DFT results

Task: estimate the DFT-r2SCAN result for the complex formed by interstitial copper and a carbon dopant on an oxygen site in alpha-quartz SiO2 (remark: the host may rearrange around C_O–Cu_i(-3); C_O–Cu_i(-3) may not be converged; the host may rearrange around Cu_i(-1)).
Answer: association energy (C_O²⁻ + Cu_i⁻ -> (C_O-Cu_i)³⁻, energy released on pairing) 0.28 eV

Task: estimate the DFT-HSE06 result for CsZnAcF6 [Imma, No. 74].
Answer: calculated band gap 6.99 eV